Crystal	Symmetry	Theory	Result
ordered PbS0.4Se0.6	C2/m, no. 12	PET-OMAD-S (machine-learned potential)	conventional cell volume 546.4 Å³; number of atoms in the cell 20
MoO3	C2	r²SCAN+rVV10	cell volume (16 atoms) 217.0 Å³; volume per atom 13.56 Å³
Ag3Pd2Sr3	Cmcm, no. 63	r²SCAN	unit-cell volume (Z = 4) 825.6 Å³
ScSbS2	C2/c, no. 15	PET-OMAD-S (machine-learned potential)	cell volume V (Z = 4) 367.0 Å³
Al2Li2SiS6	Cc, no. 9	HSE06	unit-cell volume (44 atoms) 909.3 Å³
YAg2Te2F	Cmmm, no. 65	PBEsol	cell volume (12 atoms) 300.8 Å³
lithium fluoride	P63/mmc, no. 194	r²SCAN	unit cell volume (Z = 2) 31.92 Å³; volume per atom 7.980 Å³
scandium dioxide	C2/m, no. 12	r²SCAN+D3(BJ)	conventional cell volume (Z = 4) 125.3 Å³